Calculated properties

Formula	Symmetry	Functional	Remark	Result
tetragonal AlGa2AgSr	I-4m2	DFT (r2SCAN)	-	conventional cell volume 211.5 Å³; number of atoms in the cell 10; volume per atom 21.15 Å³
orthorhombic Hf3N4	Pnma	r2SCAN+rVV10	-	conventional cell volume 336.0 Å³; number of atoms in the cell 28; volume per atom 12.00 Å³
monoclinic Ca4Tl3O9	C2/m	DFT (r2SCAN)	-	conventional cell volume (Z = 2) 446.4 Å³
Co4RhNi	P-6m2	PET-OMat-S (machine-learned potential)	-	conventional cell volume 69.05 Å³; number of atoms in the cell 6
cubic SnAuTi	F-43m	DFT (r2SCAN)	-	conventional cell volume 255.6 Å³; number of atoms in the cell 12
orthorhombic PdRuSi2	Pmc21	DFT (r2SCAN)	-	conventional cell volume (8 atoms) 111.8 Å³; volume per atom 13.98 Å³
cubic PtNi2Se4	Fd-3m	DFT (r2SCAN)	-	conventional cell volume (Z = 8) 1043 Å³; volume per atom 18.62 Å³
monoclinic Pt9Pd6IrP2	Cm	DFT (r2SCAN)	-	conventional cell volume 536.8 Å³; number of atoms in the cell 36
hexagonal SrCl2	P-62m	MACE-MPA-0 (machine-learned potential)	-	conventional cell volume 237.0 Å³; number of atoms in the cell 9; volume per atom 26.34 Å³
trigonal Ga2NAs	P3m1	DFT (LDA)	-	conventional cell volume 64.77 Å³; number of formula units Z 1
CaLa2YCo	P4/mmm	DFT (r2SCAN)	-	conventional cell volume 165.3 Å³; number of formula units Z 1; volume per atom 33.06 Å³
2H-NbS2	-	PBE+D3(BJ)	-	conventional cell volume (Z = 2) 112.4 Å³
monoclinic Y2S3	C2/c	DFT (r2SCAN)	-	conventional cell volume (20 atoms) 517.5 Å³
triclinic MnLuRb2O4	P-1	r2SCAN+U+rVV10	-	conventional cell volume 119.4 Å³; number of formula units Z 1; volume per atom 14.93 Å³
rhombohedral CuNiF6	R-3	DFT (r2SCAN)	doubtful	conventional cell volume (hexagonal axes, 24 atoms) 260.2 Å³; volume per atom 10.84 Å³
tetragonal Al2MgSiP4	P-42m	DFT (r2SCAN)	-	conventional cell volume (Z = 1) 165.0 Å³